MnAg₂Au (space group I4̄m2, no. 119) / DFT (r2SCAN) / principal component of the electric field gradient at the manganese site: 0.19 ×10²¹ V/m² / asymmetry parameter of the electric field gradient at Mn: 0.68 / absolute value of eQV_zz/h at the manganese nucleus: 1.51 MHz / highest NQR transition frequency for Mn: 0.423 MHz
Cu₈Ga₂Al (space group C2/m, no. 12) / DFT (r2SCAN) / principal component of the electric field gradient at the gallium site: -2.21 ×10²¹ V/m² / asymmetry parameter of the electric field gradient at Ga: 0.37 / absolute value of eQV_zz/h at the gallium nucleus: 9.14 MHz / highest NQR transition frequency for Ga: 4.67 MHz / principal component of the electric field gradient at the aluminum site: 0.24 ×10²¹ V/m² / asymmetry parameter of the electric field gradient at Al: 0.88
ZnB₄N₄ (space group P3̄m1, no. 164) / r2SCAN+rVV10 / smallest principal value of ħω_p: 0.00 eV / second-highest principal plasma energy divided by the highest: 1 / total solar absorptance of a smooth, flat surface: 70 % / light transmittance τv of a layer of thickness 10 nm under daylight illumination: 91 % / plasmonic FOM (−Re ε/Im ε) at 1550 nm: 5.21 / reflectivity at 1550 nm: 64 %
ZnVO3F (space group P21/m), holes / r2SCAN+SOC / Seebeck coefficient at 600 K and a carrier concentration of 1e+18 cm⁻³: 858 μV/K / Seebeck coefficient at 600 K and a carrier concentration of 1e+19 cm⁻³: 660 μV/K / Seebeck coefficient at 600 K and a carrier concentration of 1e+20 cm⁻³: 462 μV/K / Seebeck coefficient at 600 K and a carrier concentration of 1e+21 cm⁻³: 264 μV/K
C₁₃H₁₄Co (space group Pc, no. 7) / r2SCAN+rVV10 / computed bandgap: 0.85 eV
CsErZnSe3 (space group Cmcm), Mg on Er's site, in the growth that favours it most / r2SCAN+rVV10 with HSE06 band edges (remark: further charges may be stable) / formation energy with the Fermi level at midgap: -0.34 eV
IrCuZnGa (space group F4̄3m, no. 216) / DFT (r2SCAN) / spectral position of the reflectivity minimum: 390 nm / reflectance at the dip: 34 %
CaGeO₃ perovskite (space group Pnma, no. 62) / vdW-DF2 / compression modulus: 142 GPa; vs observed: bulk modulus = 198 GPa (perovskite)
P-3m1 Ag2F(10-10) on I4/mmm Tb2O2Te(103) / r2SCAN+rVV10 (remark: this method failed a lab check: work of separation) / work of separation: 1.47 J m-2
Ba2MnCl6 (space group P21/c) / r2SCAN+U+rVV10 / dNN(Mn–Cl): 2.49 angstrom / dNN(Ba–Cl): 3.09 angstrom
La₉Ni₅O₁₉ (space group Fmm2, no. 42) / hybrid DFT (HSE06) / computed smallest valence-to-conduction band separation at the same k-point: 1.72 eV
cubic AgSbF₆ (100)/cubic SrSe (100) / r2SCAN+rVV10 / work of separation: 0.790 J m-2 / shortest nearest-neighbor distance across the interface: 2.45 angstrom / potential step due to the interface dipole: 0.858 eV
Ba₈Pt₅ (space group Amm2, no. 38) / DFT (r2SCAN) / plasma energy: 1.70 eV / root-mean-square Fermi velocity: 3.15 ×10⁵ m/s / ρ0 × λ: 56.7 ×10⁻¹⁶ Ω m² / smallest principal plasma frequency: 1.58 eV / highest plasma frequency ωp in any direction: 1.78 eV / best-axis ρλ: 49.2 ×10⁻¹⁶ Ω m²
BaZnSn2 (space group Cmcm) / DFT (r2SCAN) / plasma energy: 3.88 eV / root-mean-square Fermi velocity: 7.70 ×10⁵ m/s / ρ0 × λ: 28.0 ×10⁻¹⁶ Ω m² / smallest principal plasma frequency: 2.10 eV / highest plasma frequency ωp in any direction: 4.55 eV / best-axis ρλ: 21.4 ×10⁻¹⁶ Ω m²
Sn2Ge5Si (space group P3m1) / PET-OMat-S (machine-learned potential) / heat of formation: 0.06 eV/atom
La₂SiO₅ (1̄01) (X1 oxyorthosilicate type) with a W (110) overlayer / r2SCAN+rVV10 / film–substrate separation: 1.82 angstrom